Computed values

CsGeVF6 [No. 1] by DFT-HSE06 -> largest sphere-integrated V moment magnitude 1.46 μ_B
Cu2Li3F7 [No. 36] by DFT-HSE06 -> largest sphere-integrated Cu moment magnitude 0.82 μ_B
CuAg2TlF8 [No. 82] by DFT-HSE06 -> largest sphere-integrated Cu moment magnitude 0.81 μ_B, largest sphere-integrated Ag moment magnitude 0.57 μ_B
VSF3 [P21/c] by DFT-HSE06 -> largest sphere-integrated V moment magnitude 1.41 μ_B
CoTlF4 [No. 15] by DFT-HSE06 -> largest sphere-integrated Co moment magnitude 3.15 μ_B, largest sphere-integrated F moment magnitude 0.15 μ_B
Mn2Ca3Si3O12 [No. 88] by DFT-HSE06 -> largest sphere-integrated Mn moment magnitude 3.36 μ_B
Ag5BaS4 [No. 2] by DFT-HSE06 -> largest sphere-integrated S moment magnitude 0.21 μ_B, largest sphere-integrated Ag moment magnitude 0.11 μ_B
Ru2AgRbO8 [No. 12] by DFT-HSE06 -> largest sphere-integrated Ru moment magnitude 0.39 μ_B, largest sphere-integrated O moment magnitude 0.12 μ_B
BiFeSe3O9 [No. 19] by DFT-HSE06 -> largest sphere-integrated Fe moment magnitude 4.05 μ_B
triclinic cerium pentaphosphate by DFT-HSE06 -> largest sphere-integrated Ce moment magnitude 0.95 μ_B
Li2CeCmMo4O16 [No. 81] by DFT-HSE06 -> largest absolute value of the integrated magnetization in a Cm atomic sphere 6.50 μ_B, largest sphere-integrated Ce moment magnitude 0.95 μ_B
Mg2Ni6C [P4/mmm] by DFT-HSE06 -> largest sphere-integrated Ni moment magnitude 0.68 μ_B
MnNiTeO6 [No. 102] by DFT-HSE06 -> largest sphere-integrated Mn moment magnitude 2.73 μ_B, largest sphere-integrated Ni moment magnitude 1.69 μ_B
RbCuAsCl6 [C2] by DFT-HSE06 -> largest sphere-integrated Cu moment magnitude 0.69 μ_B
AuAgF7 [No. 62] by DFT-HSE06 -> largest sphere-integrated Ag moment magnitude 0.58 μ_B
IrPt2O6 [No. 12] by DFT-HSE06 -> largest sphere-integrated Ir moment magnitude 0.50 μ_B
Fe2Si2O7 [No. 14] by DFT-HSE06 -> largest sphere-integrated Fe moment magnitude 3.85 μ_B, largest sphere-integrated O moment magnitude 0.17 μ_B
U2CaRa3O9 [No. 164] by DFT-HSE06 -> largest sphere-integrated U moment magnitude 0.86 μ_B
Rh2BiBa3O9 [No. 164] by DFT-HSE06 -> largest sphere-integrated Rh moment magnitude 0.91 μ_B, largest sphere-integrated O moment magnitude 0.24 μ_B
ScCeBa2O6 [No. 87] by DFT-HSE06 -> largest sphere-integrated O moment magnitude 0.24 μ_B
Ti2SrF11 [No. 2] by DFT-HSE06 -> largest sphere-integrated F moment magnitude 0.48 μ_B
PaSc2Ag2S6 [No. 12] by DFT-HSE06 -> largest sphere-integrated Pa moment magnitude 0.88 μ_B
SrCeVO4 [I4mm] by DFT-HSE06 -> largest sphere-integrated V moment magnitude 1.44 μ_B, largest sphere-integrated Ce moment magnitude 0.93 μ_B
cesium hexachlorotitanate(III) [No. 15] by DFT-HSE06 -> largest sphere-integrated Ti moment magnitude 0.83 μ_B
stannous tungstate [No. 65] by DFT-HSE06 -> largest sphere-integrated W moment magnitude 0.41 μ_B
Cr2GaRb3Cl9 [No. 164] by DFT-HSE06 -> largest sphere-integrated Cr moment magnitude 3.49 μ_B
MoNb3SeS7 [No. 160] by DFT-HSE06 -> largest sphere-integrated Nb moment magnitude 0.51 μ_B
CeAl2PuO6 [C2] by DFT-HSE06 -> largest sphere-integrated Pu moment magnitude 4.53 μ_B, largest sphere-integrated Ce moment magnitude 0.96 μ_B
USr6O8 [No. 225] by DFT-HSE06 -> largest sphere-integrated U moment magnitude 1.64 μ_B
In3Hg2CeCl6 [No. 12] by DFT-HSE06 -> largest sphere-integrated Ce moment magnitude 0.98 μ_B
Cu3CoF8 [P1] by DFT-HSE06 -> largest sphere-integrated Co moment magnitude 2.61 μ_B, largest sphere-integrated Cu moment magnitude 0.84 μ_B
RhAgF6 [No. 2] by DFT-HSE06 -> largest sphere-integrated Rh moment magnitude 0.63 μ_B, largest sphere-integrated Ag moment magnitude 0.62 μ_B, largest sphere-integrated F moment magnitude 0.10 μ_B